Formula, Functional, Electron band mass [m_0]
olivine LiInGeO4, r²SCAN+rVV10, 0.35